DFT results

Within DFT (r2SCAN), Sr2Ag2AsP (space group P-6m2) is found to have a B_0 of 58 GPa.

LiCaN (space group Pnma) was studied in DFT (r2SCAN), where its B_0 equals 75 GPa.

Within SevenNet-l3i5 (machine-learned potential), Na4AuIBrCl (space group P2/m) is found to have a B_0 of 17 GPa.

Within DFT (r2SCAN), GeNb2O6 (space group R3m) is found to have a B_0 of 64 GPa.

Ag2InGaS4 (space group I-4) was studied in r2SCAN+rVV10, where its B_0 equals 67 GPa.

Mg2CdZnTe2Se2 (space group Pmm2) was studied in DFT (PBEsol), where its B_0 equals 45 GPa.

Sc2N (space group P63mc) was studied in DFT (r2SCAN), where its B_0 equals 104 GPa.

Sr2AuN (space group R3m) was studied in DFT (r2SCAN), where its B_0 equals 48 GPa.